formula & symmetry & functional & remark & result \\
\hline
CSi3 & P3m1 & optB88-vdW & - & unit cell volume (4 atoms) 61.36 Å³ \\
Sc3CoC4 & Immm & r²SCAN & - & unit cell volume 176.5 Å³; number of atoms in the cell 16 \\
1T-HfSe₂ & - & r2SCAN+rVV10 & - & volume of the conventional unit cell 75.62 Å³; number of formula units Z 1 \\
tetragonal FeRh₂Al₃ intermetallic & P4/mmm, No. 123 & r²SCAN & - & unit cell volume (Z = 1) 75.58 Å³; volume per atom 12.60 Å³ \\
Mn3ZnAl4 & P4/nmm & r²SCAN & - & conventional cell volume 226.2 Å³; number of atoms in the cell 16; volume per atom 14.14 Å³ \\
trigonal CoPd₂In₂ intermetallic & P3m1, No. 156 & HSE & doubtful & unit cell volume 92.59 Å³; number of atoms in the cell 5 \\
monoclinic sodium lithium nitride Na₂LiN₉ & C2/m, No. 12 & GGA-PBEsol & - & unit cell volume (Z = 2) 318.8 Å³; volume per atom 13.28 Å³ \\
Hf8Al3Pb & P422 & HSE & - & unit cell volume (12 atoms) 253.3 Å³ \\
hexagonal cerium palladium arsenide CePdAs & P6₃/mmc, No. 194 & LDA & - & volume of the conventional unit cell (Z = 2) 120.7 Å³ \\
hexagonal Mg₃BN₃ & P6₃/m, No. 176 & WC & - & unit-cell volume 144.2 Å³; number of atoms in the cell 14 \\
orthorhombic Al₂Ti intermetallic & Immm, No. 71 & MACE-MPA-0 (machine-learned potential) & doubtful: it relaxed to a cell whose proportions differ from the given one's by over 8% & unit cell volume (6 atoms) 96.93 Å³; volume per atom 16.15 Å³ \\
rhombohedral cobalt rhodium fluoride CoRhF₆ & R-3, No. 148 & r²SCAN & - & unit-cell volume (hexagonal axes, Z = 3) 284.1 Å³ \\
hexagonal lanthanum bromide LaBr₂ & P6₃/mmc, No. 194 & GGA-PBE & - & unit cell volume 234.1 Å³; number of formula units Z 2; volume per atom 39.01 Å³ \\
orthorhombic scandium aluminum nitride Sc₂AlN₃ & Cmcm, No. 63 & PET-OMat-S (machine-learned potential) & - & conventional cell volume (24 atoms) 255.5 Å³ \\
hexagonal titanium platinum silicide TiPtSi & P6₃mc, No. 186 & HSEsol & - & unit cell volume 89.34 Å³; number of atoms in the cell 6 \\
rhombohedral Ca₂RhPt₃ intermetallic & R-3m, No. 166 & PET-OMat-S (machine-learned potential) & - & volume of the conventional unit cell (hexagonal axes, 18 atoms) 337.3 Å³ \\
tetragonal MgYScPd₃ intermetallic & I4/mmm, No. 139 & r²SCAN & - & conventional cell volume (Z = 4) 443.0 Å³ \\
orthorhombic cesium gold bromide Cs₃Au₂Br & Immm, No. 71 & LDA & - & unit-cell volume 503.9 Å³; number of atoms in the cell 12 \\
tetragonal rubidium lithium bismuth chloride Rb₂LiBiCl₆ & P4/mmm, No. 123 & PET-OMat-S (machine-learned potential) & - & volume of the conventional unit cell 323.7 Å³; number of formula units Z 1 \\
SiO2 & P6222 & WC & - & volume of the conventional unit cell (9 atoms) 124.2 Å³ \\
tetragonal ZrPt₈ intermetallic & I4/mmm, No. 139 & r2SCAN+SOC & - & unit cell volume (18 atoms) 282.8 Å³ \\
TaNb3As2P2 & Cm & GGA-PBEsol & - & cell volume V 261.2 Å³; number of atoms in the cell 16 \\
orthorhombic rhodium niobium oxide RhNbO₄ & Pca2₁, No. 29 & r²SCAN & - & cell volume 531.4 Å³; number of formula units Z 8 \\
chalcopyrite MnGeAs₂ & - & HSEsol & - & unit-cell volume 371.7 Å³; number of formula units Z 4 \\